{"compound": "Mn2Sc3Mg", "space_group": "P4/mmm, No. 123", "method": "DFT (r2SCAN)", "remark": "doubtful: it relaxed to a cell whose proportions differ from the given one's by over 8%", "near-Fermi-level density of states (DOS, window half-width ≈ 0.2 eV) [states/eV per atom]": 1.003, "electron spin polarization in an energy window around EF [%]": -29.13, "G_VRH [GPa]": 33.34, "E_VRH [GPa]": 83.33, "single-crystal elastic constant C11 [GPa]": 90.74, "single-crystal elastic constant C12 [GPa]": 40.21}
{"compound": "TaSi2CGe2", "space_group": "Imm2, No. 44", "method": "DFT (PBEsol)", "near-Fermi-level density of states (DOS, window half-width ≈ 0.2 eV) [states/eV per atom]": 0.324, "G_VRH [GPa]": 32.94, "E_VRH [GPa]": 89.96, "Poisson's ratio (Voigt–Reuss–Hill average)": 0.365, "longitudinal sound velocity vl (polycrystalline) [km s⁻¹]": 4.990, "polycrystalline transverse sound velocity [km s⁻¹]": 2.298}
{"compound": "Sc2MgO", "space_group": "R-3m, No. 166", "method": "hybrid DFT (HSE06)", "near-Fermi-level density of states (DOS, window half-width ≈ 0.2 eV) [states/eV per atom]": 0.444, "average vF [10⁵ m/s]": 3.922, "G_VRH [GPa]": 47.45, "E_VRH [GPa]": 119.4, "single-crystal elastic constant C11 [GPa]": 185.6, "single-crystal elastic constant C12 [GPa]": 37.00}
{"compound": "MgScPtAu", "space_group": "F-43m", "system": "(110) surface, 6.9 Å film", "method": "MS0", "near-Fermi-level density of states (DOS, window half-width ≈ 0.2 eV) [states/eV per atom]": 0.608}
{"compound": "Ga2ZnMn5", "space_group": "I4/mmm, No. 139", "system": "(100) face, 9.4 Å thick", "method": "DFT (r2SCAN)", "near-Fermi-level density of states (DOS, window half-width ≈ 0.2 eV) [states/eV per atom]": 0.627, "electron spin polarization in an energy window around EF [%]": -47.42, "highest spin magnetic moment among all atomic sites [μB]": 4.101}
{"compound": "NbV5C3", "space_group": "P31m", "method": "DFT (PBEsol)", "near-Fermi-level density of states (DOS, window half-width ≈ 0.2 eV) [states/eV per atom]": 0.549, "G_VRH [GPa]": 80.67, "E_VRH [GPa]": 216.8, "single-crystal elastic constant C11 [GPa]": 451.1, "single-crystal elastic constant C12 [GPa]": 140.3, "single-crystal elastic constant C13 [GPa]": 114.4}
{"compound": "B2 TiRh", "space_group": "Pm-3m", "method": "MS2", "near-Fermi-level density of states (DOS, window half-width ≈ 0.2 eV) [states/eV per atom]": 1.402, "average vF [10⁵ m/s]": 3.495}
{"compound": "NbW2", "space_group": "Cmcm, No. 63", "method": "BLYP", "near-Fermi-level density of states (DOS, window half-width ≈ 0.2 eV) [states/eV per atom]": 0.431}
{"compound": "SnAuSb", "space_group": "C2, No. 5", "method": "DFT (PBEsol)", "near-Fermi-level density of states (DOS, window half-width ≈ 0.2 eV) [states/eV per atom]": 0.113}
{"compound": "BaPtAs2", "space_group": "Cmcm", "method": "DFT (PBEsol)", "near-Fermi-level density of states (DOS, window half-width ≈ 0.2 eV) [states/eV per atom]": 0.340}
{"compound": "PdSrSb", "space_group": "P63/mmc, No. 194", "method": "DFT-LDA", "near-Fermi-level density of states (DOS, window half-width ≈ 0.2 eV) [states/eV per atom]": 0.916}
{"compound": "AlIrLu", "space_group": "P-62m, No. 189", "method": "LDA (VWN)", "near-Fermi-level density of states (DOS, window half-width ≈ 0.2 eV) [states/eV per atom]": 0.617}
{"compound": "MoZrN", "space_group": "P4/nmm, No. 129", "method": "r2SCAN+SOC", "near-Fermi-level density of states (DOS, window half-width ≈ 0.2 eV) [states/eV per atom]": 0.391}
{"compound": "Nb4B2GeSe", "space_group": "P-6m2, No. 187", "method": "DFT (r2SCAN)", "near-Fermi-level density of states (DOS, window half-width ≈ 0.2 eV) [states/eV per atom]": 0.359}
{"compound": "AlB2-type gadolinium diboride", "method": "DFT (PBEsol)", "near-Fermi-level density of states (DOS, window half-width ≈ 0.2 eV) [states/eV per atom]": 0.494, "average vF [10⁵ m/s]": 4.658, "electron spin polarization in an energy window around EF [%]": -26.08, "highest spin magnetic moment among all atomic sites [μB]": 7.015}
{"compound": "TaTi2CN2", "space_group": "Imm2, No. 44", "method": "hybrid DFT (HSE06)", "near-Fermi-level density of states (DOS, window half-width ≈ 0.2 eV) [states/eV per atom]": 0.269}